First-principles data

DFT (r2SCAN) gives Ca4N2ClF (space group R-3m) an avg. Bader charge (Ca) of 1.45 e, an avg. Bader charge (N) of -2.02 e, an avg. Bader charge (Cl) of -0.86 e and an avg. Bader charge (F) of -0.91 e.

DFT (r2SCAN) predicts that orthorhombic RbCdInF6 (rubidium cadmium indium fluoride) (space group Imma) has an avg. Bader charge (Rb) of 0.95 e, an avg. Bader charge (Cd) of 1.51 e, an avg. Bader charge (In) of 2.20 e and an avg. Bader charge (F) of -0.78 e.

DFT (r2SCAN) gives FeSi4As4 (space group P1) an avg. Bader charge (Fe) of -0.05 e, an avg. Bader charge (Si) of 0.99 e and an avg. Bader charge (As) of -0.97 e.

DFT (r2SCAN) predicts that CeZn2 (space group Imma) has an avg. Bader charge (Ce) of 1.27 e and an avg. Bader charge (Zn) of -0.63 e.

DFT (r2SCAN) gives monoclinic Cu5FeS4 (copper iron sulfide) (space group Pm) an avg. Bader charge (Cu) of 0.53 e, an avg. Bader charge (Fe) of 1.11 e and an avg. Bader charge (S) of -0.93 e.

r2SCAN+rVV10 predicts that monoclinic GdInBr6 (gadolinium indium bromide) (space group C2) has an avg. Bader charge (Gd) of 2.01 e, an avg. Bader charge (In) of 1.53 e and an avg. Bader charge (Br) of -0.59 e.

r2SCAN+rVV10 gives LiTl3In2I6 (space group C2/m) an avg. Bader charge (Li) of 0.92 e, an avg. Bader charge (Tl) of 0.58 e, an avg. Bader charge (In) of 0.63 e and an avg. Bader charge (I) of -0.65 e.

DFT (r2SCAN) predicts that SrAg5F8 (space group I-4m2) has an avg. Bader charge (Ag) of 0.85 e, an avg. Bader charge (Sr) of 1.71 e and an avg. Bader charge (F) of -0.75 e.

r2SCAN+rVV10 predicts that tetragonal Cu2RuO5 (copper ruthenium oxide) (space group P4mm) has an avg. Bader charge (Cu) of 1.19 e, an avg. Bader charge (Ru) of 2.09 e and an avg. Bader charge (O) of -0.89 e.

DFT (r2SCAN) gives tetragonal Mg2VRh5B2 (magnesium vanadium rhodium boride) (space group P4/mbm) an avg. Bader charge (Mg) of 1.64 e, an avg. Bader charge (V) of 1.15 e, an avg. Bader charge (Rh) of -0.86 e and an avg. Bader charge (B) of -0.05 e.

DFT (r2SCAN) predicts that orthorhombic Sr5Nb5O17 (strontium niobium oxide) (space group Pnnm) has an avg. Bader charge (Sr) of 1.65 e, an avg. Bader charge (Nb) of 2.77 e and an avg. Bader charge (O) of -1.30 e.

r2SCAN+rVV10 predicts that tetragonal AuCs2HCl6 (space group I4/mmm) has an avg. Bader charge (Cs) of 0.88 e, an avg. Bader charge (Au) of 0.83 e, an avg. Bader charge (H) of 0.41 e and an avg. Bader charge (Cl) of -0.50 e.

DFT (r2SCAN) predicts that rhombohedral InAlO3 (indium aluminum oxide) (space group R-3) has an avg. Bader charge (In) of 1.95 e, an avg. Bader charge (Al) of 2.59 e and an avg. Bader charge (O) of -1.51 e.

r2SCAN+U gives CuTi3V2(PO4)6 (space group P1) an avg. Bader charge (Cu) of 1.38 e, an avg. Bader charge (Ti) of 2.47 e, an avg. Bader charge (V) of 1.66 e, an avg. Bader charge (P) of 3.90 e and an avg. Bader charge (O) of -1.48 e.

DFT (r2SCAN) predicts that monoclinic intermetallic Sc4Co2Ga5 (space group P2/m) has an avg. Bader charge (Sc) of 1.47 e, an avg. Bader charge (Co) of -1.10 e and an avg. Bader charge (Ga) of -0.74 e.

r2SCAN+rVV10 predicts that monoclinic Y6Ge2BiTe3 (space group C2/m) has an avg. Bader charge (Y) of 1.72 e, an avg. Bader charge (Ge) of -2.16 e, an avg. Bader charge (Bi) of -1.71 e and an avg. Bader charge (Te) of -1.43 e.